| Compound | Space group | Functional | Formation energy from the elements [eV/atom] |
|---|---|---|---|
| Y4ScSi2B8 | P4/mbm, tetragonal | DFT-r2SCAN | -0.78 |